First-principles data

formula; symmetry; method; remark; result
Ag2Sb2O7; #12; N12; doubtful: it relaxed to a cell whose proportions differ from the given one's by over 8%; "volume of the unit cell 336.0 Å³; number of formula units Z 2"
Sc3AsS; #11; SG4; -; "volume of the unit cell 196.9 Å³; number of atoms in the cell 10"
Cd2SeTe; #115; WC; -; "volume of the unit cell 125.1 Å³; number of formula units Z 1"
VFeCuS4; #112; r2SCAN meta-GGA; -; volume of the unit cell (14 atoms) 313.5 Å³
Ti2NiMgO6; #146; PET-OMat-S (machine-learned potential); -; "volume of the unit cell (hexagonal axes) 313.9 Å³; number of formula units Z 3"
CrSrTeO6; #149; r2SCAN meta-GGA; -; "volume of the unit cell 122.4 Å³; number of formula units Z 1"
CuRuHfSi2; #119; TM; -; "volume of the unit cell 143.4 Å³; number of atoms in the cell 10"
ZrSiC2; #156; MACE-MPA-0 (machine-learned potential); -; "volume of the unit cell 109.1 Å³; number of formula units Z 2"
MgAs2; #98; r2SCAN meta-GGA; -; volume of the unit cell (12 atoms) 290.5 Å³
MgCdCu4Si2Se8; Pm; DFT (PBEsol); -; "volume of the unit cell 349.1 Å³; number of atoms in the cell 16"
Ca4LaBiTa2O12; P1; r2SCAN meta-GGA; -; "volume of the unit cell 272.0 Å³; number of formula units Z 1; volume per atom 13.60 Å³"
Cs3KHBr5; P-62m; r2SCAN+rVV10; -; "volume of the unit cell 688.6 Å³; number of formula units Z 2"
Mn7PrO12; #204; r2SCAN meta-GGA; -; volume of the unit cell (40 atoms) 412.8 Å³
GaRuMg; #63; r2SCAN-L; -; "volume of the unit cell (12 atoms) 188.6 Å³; volume per atom 15.72 Å³"
Al6RhCo2Ru3; #65; r2SCAN meta-GGA; -; "volume of the unit cell (Z = 2) 303.9 Å³; volume per atom 12.66 Å³"
Sn2Rb2O3; #199; DFT (PBE); -; "volume of the unit cell 686.6 Å³; number of atoms in the cell 28"
SnGeSi8C10; Pm; GFN1-xTB (tight binding); -; "volume of the unit cell 231.2 Å³; number of formula units Z 1; volume per atom 11.56 Å³"
Bi3As5; #160; MACE-MPA-0 (machine-learned potential); doubtful: it relaxed to a cell whose proportions differ from the given one's by over 8%; "volume of the unit cell (hexagonal axes) 674.9 Å³; number of formula units Z 3; volume per atom 28.12 Å³"
YAgTe2; P212121; PET-OMat-S (machine-learned potential); -; volume of the unit cell (Z = 4) 480.9 Å³
Zn3HgS4; #160; r2SCAN meta-GGA; -; "volume of the unit cell (hexagonal axes) 504.9 Å³; number of formula units Z 3; volume per atom 21.04 Å³"
BiAuSrLiAs; #129; DFT (PBE); -; "volume of the unit cell 250.1 Å³; number of atoms in the cell 10; volume per atom 25.01 Å³"
HfSc2MgO6; #164; r2SCAN meta-GGA; -; "volume of the unit cell 121.6 Å³; number of atoms in the cell 10; volume per atom 12.16 Å³"
Zn5Ir6Al; Immm; N12; -; "volume of the unit cell 323.7 Å³; number of formula units Z 2"
V3Ge; #194; DFT (PBEsol); -; "volume of the unit cell 105.8 Å³; number of formula units Z 2; volume per atom 13.23 Å³"